Task: estimate the DFT (r2SCAN) result for trigonal Al3O2Sc9 (P-3m1).
Answer: shortest Sc–O distance 2.18 Å and shortest Sc–Al distance 3.11 Å

Q: What does r2SCAN+rVV10 give for KCuPuSe3 (Cmcm)?
A: The shortest Cu–Se distance is 2.41 Å, the shortest Pu–Se distance is 2.82 Å and the shortest K–Se distance is 3.28 Å.

Task: estimate the DFT (r2SCAN) result for trigonal IrMgO6Ru (P-31c).
Answer: shortest Ir–O distance 1.95 Å, shortest Ru–O distance 1.95 Å and shortest Mg–O distance 2.01 Å

Q: What does DFT (r2SCAN) give for orthorhombic AgCa2Sr8 (Immm)?
A: The shortest Sr–Ag distance is 3.16 Å and the shortest Sr–Ca distance is 4.05 Å.

Q: What does r2SCAN+U+rVV10 give for rhombohedral Br6Fr3V (R-3c)?
A: The shortest V–Br distance is 2.57 Å and the shortest Fr–Br distance is 3.65 Å.

Task: estimate the r2SCAN+rVV10 result for C12H12ClN3O5 (P-1).
Answer: shortest H–N distance 1.03 Å, shortest C–H distance 1.08 Å, shortest C–O distance 1.21 Å, shortest O–N distance 1.23 Å, dNN(N–N) 1.30 Å and shortest C–N distance 1.31 Å

Task: estimate the DFT (r2SCAN) result for monoclinic HgP2 (P2_1/c).
Answer: dNN(P–P) 2.19 Å and shortest Hg–P distance 2.49 Å

Q: What does DFT (r2SCAN) give for rhombohedral NaS2Y (R-3m)?
A: The shortest Y–S distance is 2.75 Å and the shortest Na–S distance is 2.92 Å.

Q: What does DFT (r2SCAN) give for monoclinic Cu2S2Sn (Pm)?
A: The shortest Cu–S distance is 2.24 Å and the shortest Sn–S distance is 2.61 Å.

Q: What does DFT (r2SCAN) give for NiRhIr4 (P4/mmm)?
A: The shortest Ni–Ir distance is 2.59 Å, the dNN(Ir–Ir) is 2.68 Å and the dNN(Rh–Rh) is 2.70 Å.

Task: estimate the DFT (r2SCAN) result for orthorhombic PdPu2RbS4 (Cmcm).
Answer: shortest Pd–S distance 2.39 Å, shortest Pu–S distance 2.75 Å and shortest Rb–S distance 3.23 Å

Task: estimate the r2SCAN+rVV10 result for trigonal AgCl6NaRe (P-31c).
Answer: shortest Re–Cl distance 2.37 Å, shortest Na–Cl distance 2.70 Å and shortest Ag–Cl distance 2.73 Å

Task: estimate the DFT (r2SCAN) result for tetragonal InPPt4 (P4/mmm).
Answer: shortest Pt–P distance 2.43 Å and shortest Pt–In distance 2.79 Å

Q: What does r2SCAN+rVV10 give for monoclinic Cs2I6K3Rb (C2/m)?
A: The shortest K–I distance is 3.50 Å, the shortest Rb–I distance is 3.69 Å and the shortest Cs–I distance is 3.77 Å.

Q: What does DFT (r2SCAN) give for tetragonal Ni9Sc2Ti (P4/mmm)?
A: The dNN(Ni–Ni) is 2.51 Å, the shortest Ti–Ni distance is 2.51 Å and the shortest Sc–Ni distance is 2.57 Å.

Q: What does r2SCAN+rVV10 give for tetragonal I3O8Rb (P-4)?
A: The shortest I–O distance is 1.79 Å and the shortest Rb–O distance is 2.72 Å.

Task: estimate the DFT (r2SCAN) result for tetragonal InMoZr2 (P4/mmm).
Answer: shortest Zr–Mo distance 2.89 Å and shortest Zr–In distance 3.08 Å

Task: estimate the r2SCAN+rVV10 result for monoclinic Ge2S6SnSr (C2/c).
Answer: shortest Ge–S distance 2.16 Å, shortest Sn–S distance 2.82 Å and shortest Sr–S distance 2.83 Å

Task: estimate the r2SCAN+rVV10 result for orthorhombic AsBa2ClS3 (Pnma).
Answer: shortest As–S distance 2.24 Å, shortest Ba–S distance 3.12 Å and shortest Ba–Cl distance 3.16 Å

Task: estimate the DFT (r2SCAN) result for HfCo2Ni (P4/mmm).
Answer: dNN(Co–Co) 2.58 Å and shortest Hf–Ni distance 2.58 Å

Task: estimate the DFT (r2SCAN) result for Ba3Ag3Ga (C2/m).
Answer: shortest Ag–Ga distance 2.62 Å, dNN(Ag–Ag) 2.95 Å and shortest Ba–Ag distance 3.40 Å

Task: estimate the DFT (r2SCAN) result for Mn2RhPd9 (P4/mmm).
Answer: shortest Mn–Pd distance 2.74 Å, dNN(Pd–Pd) 2.75 Å and shortest Rh–Pd distance 2.75 Å

Q: What does DFT (r2SCAN) give for tetragonal LaMg9Pd2 (I4_1/amd)?
A: The shortest Mg–Pd distance is 2.80 Å, the dNN(Mg–Mg) is 2.87 Å and the shortest La–Mg distance is 3.63 Å.

Task: estimate the DFT (r2SCAN) result for monoclinic CLa2Mn2Si2 (C2/m).
Answer: shortest Mn–C distance 1.87 Å, shortest Mn–Si distance 2.44 Å and shortest La–C distance 2.76 Å

Q: What does DFT (r2SCAN) give for Y2Ni3RuAs4 (P-4m2)?
A: The shortest Ni–As distance is 2.31 Å, the shortest Ru–As distance is 2.45 Å and the shortest Y–As distance is 3.12 Å.

Q: What does r2SCAN+rVV10 give for monoclinic F2S2Tl2U (C2/m)?
A: The shortest U–F distance is 2.10 Å, the shortest U–S distance is 2.70 Å and the shortest Tl–F distance is 2.80 Å.

Q: What does r2SCAN+rVV10 give for monoclinic MnPdTe3 (Pm)?
A: The shortest Mn–Te distance is 2.64 Å and the shortest Pd–Te distance is 2.65 Å.

Task: estimate the DFT (r2SCAN) result for hexagonal B2Co3Mg (P6/mmm).
Answer: shortest Co–B distance 1.99 Å and dNN(Mg–Mg) 2.70 Å

Task: estimate the DFT (r2SCAN) result for CaTiSeO6 (P-31c).
Answer: shortest Se–O distance 1.80 Å, shortest Ti–O distance 1.96 Å and shortest Ca–O distance 2.38 Å

Task: estimate the DFT (r2SCAN) result for monoclinic Cu2PdSeTe2 (C2/m).
Answer: shortest Cu–Se distance 2.40 Å, shortest Cu–Te distance 2.53 Å and shortest Pd–Se distance 2.53 Å

Q: What does r2SCAN+rVV10 give for orthorhombic AgGeO3 (Pmma)?
A: The shortest Ge–O distance is 1.75 Å and the shortest Ag–O distance is 2.10 Å.

Task: estimate the DFT (r2SCAN) result for tetragonal Au3La2Sn4Zn (P-4m2).
Answer: shortest Au–Sn distance 2.64 Å, shortest Zn–Sn distance 2.73 Å and shortest La–Sn distance 3.47 Å